In5CN4 (I4/m) was studied in DFT (PBEsol), where its volume of the unit cell equals 253.9 Å³, its number of formula units Z equals 2 and its volume per atom equals 12.70 Å³.

Within DFT (PBEsol), Mg2As2O7 (P-1) is found to have a volume of the unit cell (Z = 2) of 263.0 Å³.

Within DFT (PBEsol), Co2Ru3Al5 (Cmmm) is found to have a volume of the unit cell of 249.9 Å³ and a number of formula units Z of 2.

Within r2SCAN meta-GGA, rock-salt ScAs (Fm-3m) is found to have a volume of the unit cell (8 atoms) of 164.3 Å³.

Au3Ga2Sn (P63/mmc) was studied in r2SCAN meta-GGA, where its volume of the unit cell (12 atoms) equals 241.9 Å³.

Within DFT (PBEsol), In4AlN3Sb2 (Cm) is found to have a volume of the unit cell (Z = 2) of 395.8 Å³.

Within r2SCAN meta-GGA, Sc3UCo6Ge2 (P3m1) is found to have a volume of the unit cell of 167.2 Å³ and a number of atoms in the cell of 12.

Within r2SCAN meta-GGA, DyBO3 (P-1) is found to have a volume of the unit cell (Z = 12) of 607.2 Å³.

RuIr4 (R-3m) was studied in r2SCAN meta-GGA, where its volume of the unit cell (hexagonal axes, Z = 3) equals 211.0 Å³.

Ta7Mo (Cmmm) was studied in EAM (force field), where its volume of the unit cell equals 282.6 Å³ and its number of atoms in the cell equals 16.

Within r²SCAN+rVV10, KBiHf2O6 (R3) is found to have a volume of the unit cell (hexagonal axes) of 416.4 Å³, a number of formula units Z of 3 and a volume per atom of 13.88 Å³.

Be3Hg5S6Se2 (P3m1) was studied in MACE-MPA-0 (machine-learned potential), where its volume of the unit cell (16 atoms) equals 363.0 Å³.

Ca2BN2H (P4/nmm) was studied in r2SCAN meta-GGA, where its volume of the unit cell (12 atoms) equals 157.7 Å³.

Within RPBE, fluorite-type MgF2 is found to have a volume of the unit cell (Z = 4) of 129.0 Å³.

Within rVV10, GeSnO2 (P4mm) is found to have a volume of the unit cell of 67.21 Å³, a number of atoms in the cell of 4 and a volume per atom of 16.80 Å³.

tetragonal CoSe (P4/nmm) was studied in r2SCAN meta-GGA, where its volume of the unit cell (4 atoms) equals 77.32 Å³.

Within BLYP, chalcopyrite MgSiP2 (I-42d) is found to have a volume of the unit cell of 350.9 Å³ and a number of formula units Z of 4.

Within r2SCAN meta-GGA, GeV2S4 (P21/m) is found to have a volume of the unit cell of 279.3 Å³ and a number of formula units Z of 2.

Within r²SCAN+rVV10, La2GeS (R-3m) is found to have a volume of the unit cell (hexagonal axes, 12 atoms) of 338.5 Å³.

Li2MnF5 (C2/c) was studied in r²SCAN+rVV10, where its volume of the unit cell equals 328.6 Å³ and its number of formula units Z equals 4.

Within r2SCAN meta-GGA, In2FeF4 (I4/mmm) is found to have a volume of the unit cell of 234.0 Å³ and a number of atoms in the cell of 14.

Within r2SCAN meta-GGA, Cu3S2 (R32) is found to have a volume of the unit cell (hexagonal axes, Z = 3) of 226.7 Å³.

VInO3 (R-3) was studied in HSE06 hybrid DFT, where its volume of the unit cell (hexagonal axes) equals 341.3 Å³, its number of formula units Z equals 6 and its volume per atom equals 11.38 Å³.

Within r²SCANh, CaAg16Cd7Si8S32 (Cm) is found to have a volume of the unit cell (128 atoms) of 2866 Å³.

Within DFT (PBEsol), V5W4 (P-3m1) is found to have a volume of the unit cell (Z = 1) of 126.6 Å³ and a volume per atom of 14.07 Å³.

CuInSn2SiN4 (P-1) was studied in r²SCAN+rVV10, where its volume of the unit cell (Z = 8) equals 1066 Å³.

Within r²SCAN+D3(BJ), Al2SnI2Br4 (P1) is found to have a volume of the unit cell of 321.1 Å³ and a number of formula units Z of 1.

Within PET-MAD-S 1.6 (machine-learned potential), Al7PAs6 (R3) is found to have a volume of the unit cell (hexagonal axes) of 947.7 Å³, a number of atoms in the cell of 42 and a volume per atom of 22.57 Å³.

CsGeBr3 (Pnma) was studied in r2SCAN meta-GGA, where its volume of the unit cell (Z = 4) equals 694.1 Å³.

CrCu3As2 (P-4m2) was studied in r²SCAN+rVV10, where its volume of the unit cell (Z = 1) equals 85.30 Å³ and its volume per atom equals 14.22 Å³.

Within MS2, Na2LaBiTe2S2 (P2/m) is found to have a volume of the unit cell of 233.7 Å³ and a number of formula units Z of 1.

W (Im-3m) was studied in r2SCAN meta-GGA, where its volume of the unit cell (2 atoms) equals 31.41 Å³ and its volume per atom equals 15.71 Å³.